First-principles data

| formula | symmetry | theory | remark | result |
|---|---|---|---|---|
| tetragonal Se₃Ta₄TeZr₄ | #107 | rVV10 | doubtful | C12 24.62 GPa |
| L12 Co₃Pt | - | PBEsol | - | C12 193.5 GPa; C44 164.4 GPa; largest local spin magnetic moment μ_spin 1.729 Bohr magnetons; ν_H 0.294; longitudinal wave speed c_L in a polycrystal 5.414 km/s; v_t (polycrystal) 2.923 km/s |